Task: estimate the r²SCAN+rVV10 result for tetragonal LiUO₂(PO₄)·4H₂O [P4/n].
Answer: cell volume 424.6 Å³ and number of formula units Z 2

Task: estimate the N12 result for tetragonal zinc scandium indium nitride ZnSc₂InN [P4/mmm].
Answer: unit-cell volume 81.62 Å³ and number of formula units Z 1

Q: What does r²SCAN+D4 give for half-Heusler ErPdBi?
A: The unit cell volume is 289.4 Å³ and the number of formula units Z is 4.

Task: estimate the MS2 result for hexagonal niobium carbide NbC₂ [P6/mmm].
Answer: unit-cell volume (3 atoms) 26.94 Å³